Simulation summary

At the r2SCAN meta-GGA level, YNiGa₄ intermetallic (space group Cmcm, orthorhombic) shows a volume per atom of 16.8 Å3/atom. At the DFT (PBE) level, zinc-blende ZnS (space group F-43m) (+2.4% biaxial strain in the (001) plane, other dimensions held) shows a hole effective mass (harmonic mean over directions) of 0.354 m₀, a total energy per atom referenced to zero strain of 9.732 meV per atom and an average in-plane normal stress (+ tensile, − compressive) of 3.275 GPa. In the lab, unstrained ZnS (zincblende, F-43m) shows a hole mass of 0.59 m_e (300 K). According to r2SCAN meta-GGA, Sr₂IrNbO₆ (strontium iridium niobium oxide) (space group I4/m, tetragonal) has a clamped-ion dielectric permittivity ε(∞) of 6.63. According to r2SCAN+rVV10, CsGdSnS₄ (cesium gadolinium tin sulfide) (space group P2₁, monoclinic) has a net spin moment of 0.00 Bohr magnetons per atom. At the r2SCAN with independent particles and HSE06's gap, at 589 nm level, Sn₂O₃ (tin oxide) (space group P2₁/c, monoclinic) shows a double refraction at 589 nm (if that is longer than the direct-gap wavelength) of 0.092 and a refractive index at 589 nm (for photon energies below the direct gap) of 2.33. At the vdW-DF-C09 level, LiMo₃Te₆ (lithium molybdenum telluride) (space group P3̄m1, trigonal) shows a density of electronic states g(E) within roughly 0.2 eV on either side of the Fermi level of 0.578 states/eV per atom. At the DFT (PBE) level, Al₂Ge (aluminum germanide) (space group I4/mcm, tetragonal) (same cell size and shape as Hf₂Ge) shows a calculated Eg of 0.00 eV. According to r2SCAN meta-GGA, Sr₂ZrNbO₆ (strontium zirconium niobium oxide) (space group P4/mmm, tetragonal) (same cell size and shape as Sr₂ZrVO₆) has a calculated Eg of 0.00 eV. According to HSE06 hybrid DFT, WO₃ (tungsten oxide) (space group P4/nmm, tetragonal) has a calculated Eg of 1.74 eV. Experimentally, WO3 (P21/c) has a band gap of 2.6 eV (n-type). At the r2SCAN meta-GGA level, LiBaMnAs₂ (lithium barium manganese arsenide) (space group I4̄m2, tetragonal) shows a largest atom-resolved magnetic moment of 3.92 μ_B, a net magnetization of 0.41 T, an abs(P(EF)) of 100 % and a min(E_non-FM) − EFM of 64 meV per magnetic atom. According to DFT (PBEsol), Li₇Hg intermetallic (space group Pm3̄, cubic) (wavelength: 555, thickness: 10) has a CIE 1976 colour parameter b* of 8, a chroma C* of 9, a flat-surface solar absorptance of 16 %, a visible light transmittance of a film 10 nm thick of 56 %, a bandwidth of hyperbolic dispersion of 0.00 eV and a polarization-dependent reflectance difference (555 nm) of 0 points. At the DFT (PBE) level, Pb₂HfTiO₆ (lead hafnium titanium oxide) (space group P4mm, tetragonal) (+1.6% (001) biaxial strain) (remark: doubtful) shows a me* of 0.89 m₀.